Simulation summary

According to r2SCAN+DMFT at 600 K with a fixed double counting, HfMn6Sn6 (P6/mmm) has a resistivity's change with a tenth of the assumed scattering rate of 1 %, a paramagnet's power factor at 600 K by DMFT of 0.0 μW/(cm K²) and a paramagnet's electronic thermal conductivity at 600 K by DMFT of 7.0 W/(m K).